First-principles data

* Li4Sr3Si2N6 in C2/m, (110) surface, ending in half a plane of Sr over N: r2SCAN energy separation of unfilled surface states below the conduction-band bottom 1.92 eV, directionally averaged tensile surface stress 1.5 N/m